First-principles data

r2SCAN + SOC run on K2AtCl in No. 166 finished: energy separation of the spin-split valence bands = 0.00 meV, valence-band spin-splitting constant = 0.00 eV Å, conduction band spin-splitting energy = 0.00 meV, linear spin-splitting coefficient of the conduction band = 0.00 eV Å
r2SCAN, harmonic run on Zn3Rh4Ge in No. 123 finished: highest frequency in the r²SCAN phonon dispersion = 263 cm-1, r2SCAN minimum phonon frequency ω_min over cell-doubling modes (< 0 if imaginary) = 77 cm-1, upper-to-lower edge frequency ratio of the lowest phonon band gap (r2SCAN, 1 if no gap) = 1, single-axis r.m.s. atomic displacement √⟨u²⟩ of Zn at T = 0 K (r2SCAN meta-GGA) = 0.0392 angstrom, Zn phonon band center from r2SCAN = 187 cm-1, Zn-sublattice mean force constant at the r2SCAN level = 144 N/m
r²SCAN run on AlAu6Ge2 in No. 12 finished: shortest Au–Ge distance = 2.64 angstrom, shortest Au–Al distance = 2.70 angstrom
r2SCAN+rVV10 run on C7H6CuIN4 in No. 2 finished: convex hull distance ΔE_hull = 237 meV per atom, crystal binding energy relative to isolated atoms = 4.87 eV per atom, density ρ = 2.56 g/cm^3, E_form (SOC) = 0.017 eV per atom
r²SCAN run on PuAm6O12 in R-3 finished: E_form = -3.27 eV per atom
r2SCAN + SOC run on Cd2CaK2S4 in No. 12 finished: energy separation of the spin-split valence bands = 0.00 meV, valence-band spin-splitting constant = 0.00 eV Å, conduction band spin-splitting energy = 0.00 meV, linear spin-splitting coefficient of the conduction band = 0.00 eV Å
r2SCAN+rVV10 run on Sn2SrCs2Se4 in No. 12 finished: electron effective mass m_e* along the b direction = 0.16 m0, effective electron mass at 3° to the ab-plane normal = 0.61 m0, electron effective mass m_e* at 3° from a = 2.9 m0
r²SCAN run on Mn2PdS4 in Fd-3m finished: wavelength of the dip in reflectivity = 540 nm, dip reflectance = 33 %
r2SCAN+rVV10 run on amorphous Si0.5La0.21Ti0.19Al0.1Ox (remark: a learned potential made the glass) finished: density ρ = 3.63 g/cm^3
r²SCAN run on Pt2Pd6Mn in No. 12 finished: average volume per atom = 14.9 Å3/atom
r2SCAN+rVV10 run on C7H8CuN4S2 in No. 2 finished: electron effective mass at 2° from the c axis = 7.7 m0, effective electron mass at 6° to the b* axis = 40 m0
rVV10 run on NbTaSe in No. 129 finished: calculated band gap E_g = 0.00 eV